Computed values

r2SCAN+rVV10 gives InSbTe₂ in R3m (temp. 300 K) a wavenumber below which modes carry 50% of the heat in a polycrystal with 100 nm grains of 35 1/cm and a wavenumber below which modes carry 90% of the heat in a polycrystal with 100 nm grains of 109 1/cm. r2SCAN gives the (100) α-AgF₂ surface (top layer a half-occupied layer of Ag, then F, from the bulk band edges) a valence band maximum below the vacuum level of 7.30 eV.